{"formula": "triclinic NaC9H7O7", "sg": "P-1, triclinic", "case": "uniaxial strain ε = -1.5% along [001]", "xc": "DFT (r2SCAN)", "remark": "doubtful", "hole mass (harmonic mean over directions) [m_e]": 2.680}